Simulation summary

When K3La2PrO6 (C2/m) is calculated with hybrid DFT (HSE06) (remark: 4f levels left out), the calculated smallest direct gap is 5.18 eV.
We ran r2SCAN with spin–orbit coupling on Fe3NiIr4 (I4/mmm) and found that its magnetocrystalline anisotropy constant is 12.4 MJ/m³ and its E_MAE is 2.0 meV per magnetic atom.
We ran DFT (r2SCAN) on InRuO4 (P2/c) and found that its average electron effective mass is 2.90 m₀.
When KAgBeCl4 (P21/m) is calculated with r2SCAN with spin–orbit coupling, the VB spin splitting is 0.00 meV, the linear spin-splitting coefficient for holes is 0.00 eV Å, the magnitude of the conduction-band spin splitting is 0.00 meV and the conduction-band spin-splitting constant α is 0.00 eV Å.
We ran r2SCAN+rVV10 on Cs3Tm2BiTe6 (C2/m) and found that its average electron effective mass is 0.61 m₀.
We ran r2SCAN+rVV10 on Tl4Ce3MnS8 (R-3m) and found that its magnetic moment is 0.00 μB/atom.
When substitutional O on the F site (site 6 of 6) in ZnAs2F12 (P-1) (substitution level 1/36) is calculated with HSE06+D3(BJ) (remark: doubtful), the calculated maximum gap around the Fermi energy is 3.892 eV.
We ran r2SCAN+rVV10 on Na5NpSe6 (C2/m) and found that its unsigned on-site spin magnetic moment (Np, w/ SOC) is 1.88 Bohr magnetons and its unsigned on-site spin magnetic moment (Se, w/ SOC) is 0.23 Bohr magnetons.
We ran DFT (r2SCAN) on Ca2AuZn3Ge4 (P-4m2) and found that its C_abs/V of a small sphere in water (400–700 nm) is 14 μm²/μm³ and its C_abs/V of a small sphere in water (700–1350 nm) is 5.0 μm²/μm³.
We ran r2SCAN+rVV10 on Nb2CuAl3 (R-3m) and found that its shear modulus is 129 GPa and its Young's modulus (Y) is 307 GPa.
We ran DFT (r2SCAN) on ScTiRu2 (P4/mmm) and found that its enthalpy of formation is -0.72 eV atom⁻¹.
When TbN (Fm-3m) is calculated with DFT (r2SCAN), the average frequency weighted by the Tb partial VDOS is 137 cm^-1 and the average frequency weighted by the N partial VDOS is 397 cm^-1.
When substitutional Li on the Ca site in C12H16CaK2N12O16 (C2/m) is calculated with r2SCAN+rVV10 with HSE06 band edges (remark: further charges may be stable), the zero-phonon line (ZPL) for electron capture at q = 0 is 3.95 eV, the relaxation energy E_rel (electron capture, initial charge 0) is 2.09 eV, the mean phonon energy of the q → q − 1 electron-capture transition with q = 0 is 128 meV, the configuration-coordinate crossing-point barrier for electron capture by the 0 charge state is 0.41 eV, the free-to-bound emission peak (radiative electron capture, initial q = 0) is 1.86 eV and the free-to-bound emission linewidth at 300 K (electron capture in charge state 0) is 1.23 eV.
We ran DFT (PBEsol) on Hg3ZnTe4 (Amm2) and found that its enthalpy of formation is -0.20 eV atom⁻¹.
We ran DFT (r2SCAN) on Ca3Ir7B2 (R-3m) and found that its cell volume per atom is 15.7 Å³ per atom.
We ran r2SCAN with HSE06 band edges on substitutional F on the Se site in zinc blende ZnSe (F-43m) (in the growth regime where the defect forms most readily) and found that its defect formation energy with EF halfway between the VBM and CBM is 1.08 eV.
When BaMg3Pd (Pm-3m) is calculated with DFT (r2SCAN), the Re(ε) at 633 nm is 3.0 and the imaginary permittivity ε″ at 633 nm is 13.
We ran r2SCAN+rVV10 on C14H16CoN6O4S2 (P-1) and found that its bulk/shear modulus ratio is 2.00, its P-wave velocity VP is 3.85 km/s, its transverse acoustic velocity is 2.11 km/s, its Debye-averaged speed of sound is 2.35 km/s, its θD is 322 K and its κph,min is 0.95 W/m·K.
We ran DFT (r2SCAN) on Mn2ZnAl (Fm-3m) and found that its enthalpy of formation is -0.17 eV atom⁻¹.
We ran DFT (r2SCAN) on Sc2Pd5Ge (Pbam) and found that its ρλ figure of merit along the worst transport axis is 23.4 ×10⁻¹⁶ Ω m².
We ran DD-r2SCANH on β-Mg2V2O7 (biaxial ε∥ = -3%, (010) plane) and found that its calculated Eg (direct) is 5.434 eV.
We ran r2SCAN+rVV10 on C9H21CuIN3 (P-1) and found that its E_hull is 108 meV per atom, its cohesive energy is 4.12 eV atom⁻¹, its ρ_calc is 1.89 g/cm³ and its formation enthalpy with spin-orbit coupling is -0.162 eV atom⁻¹.
We ran DFT (r2SCAN) on Ca2Ni2Ge (Fdd2) and found that its unscreened Drude plasma frequency ħω_p is 2.15 eV, its smallest principal value of unscreened ħω_p is 1.33 eV, its lowest plasmon energy is 12.94 eV, its Q_LSP (−ε′/ε″) at 633 nm is 0.22, its solar absorptance at zero transmittance is 44 % and its VLT (10 nm film) is 36 %.
We ran DFT (r2SCAN) on Y4Rh9Ge5 (R-3m) and found that its enthalpy of formation is -0.91 eV atom⁻¹.
We ran r2SCAN with HSE06 band edges on substitutional As on the Si site in La4SiO8 (Pnma) (in the growth regime where the defect forms most readily) and found that its formation energy at the VBM for charge state +1 is -2.44 eV, its formation energy at the VBM for charge state 0 is 1.25 eV, its formation energy at the VBM for charge state -1 is 3.78 eV, its formation energy at the VBM for charge state -2 is 8.50 eV and its formation energy at the VBM for charge state -3 is 12.34 eV.
We ran r2SCAN, from the optical spectrum on WAl5 (P6322) and found that its free-carrier plasma energy is 4.04 eV.
We ran DFT (r2SCAN) on Ca2YMg2 (Cmmm) and found that its magnetic moment is 0.07 μB/atom.
When substitutional Bi on the Zn site in ZnBF5 (C2/c) (substitution level 1/4) is calculated with hybrid DFT (HSE06), the avg. dopant–NN distance (2 neighbors) is 2.241 Å and the volume change per atom is 10.70 %.
When K2Ni3F8 (C2/m) is calculated with r2SCAN+U, the K RMS displacement per axis at 0 K is 0.059 Å, the Ni RMS displacement per axis at 0 K is 0.043 Å and the F RMS displacement per axis at 0 K is 0.063 Å.
When C16H22O2 (P-1) is calculated with r2SCAN+rVV10, the bulk modulus is 11 GPa.
When elpasolite Rb2NaCrF6 is calculated with r2SCAN+U, the ⟨q_Bader⟩(Rb) is 0.91 e, the ⟨q_Bader⟩(Na) is 0.91 e, the ⟨q_Bader⟩(Cr) is 2.04 e and the ⟨q_Bader⟩(F) is -0.79 e.
We ran DFT (r2SCAN) on Cs2NaCoH6 (P-3m1) and found that its me* (DOS) is 2.3 m₀, its electron effective density of states (Nc) at 300 K is 8.7e+19 cm^-3, its E_CB2 − E_CB1 is 0.61 eV, its effective mass (holes) is 50 m₀, its density of states effective mass of holes is 44 m₀ and its Nv at 300 K is 7.4e+21 cm^-3.